MgFe$_{3}$Rh$_{4}$ in R-3m by r²SCAN → average Bader volume per Mg atom 4.8 Å3, average Bader volume per Fe atom 10.6 Å3, average Bader volume per Rh atom 18.2 Å3
C12H8Cl2N2O5 in Cc by r2SCAN+rVV10 → average Bader volume per C atom 8.4 Å3, average Bader volume per H atom 3.7 Å3, average Bader volume per O atom 16.3 Å3, average Bader volume per N atom 14.7 Å3, average Bader volume per Cl atom 27.3 Å3
LuBi$_{3}$O$_{6}$ in R-3 by r²SCAN → average Bader volume per Lu atom 11.8 Å3, average Bader volume per Bi atom 20.6 Å3, average Bader volume per O atom 15.9 Å3
Nb4MoRh5 in Pmmm by r²SCAN → average Bader volume per Nb atom 13.4 Å3, average Bader volume per Mo atom 14.0 Å3, average Bader volume per Rh atom 17.2 Å3
Fr$_{2}$LiTlBr$_{6}$ in Fm-3m by r2SCAN+rVV10 → average Bader volume per Fr atom 41.8 Å3, average Bader volume per Li atom 4.0 Å3, average Bader volume per Tl atom 19.1 Å3, average Bader volume per Br atom 37.4 Å3
ScPt in Pnma by r²SCAN → average Bader volume per Sc atom 10.6 Å3, average Bader volume per Pt atom 26.4 Å3
Ba2LaMoO6 in P21/c by r2SCAN+U → average Bader volume per Ba atom 23.6 Å3, average Bader volume per La atom 17.6 Å3, average Bader volume per Mo atom 9.3 Å3, average Bader volume per O atom 14.3 Å3
TiW in Cmmm by r²SCAN → average Bader volume per Ti atom 11.2 Å3, average Bader volume per W atom 21.1 Å3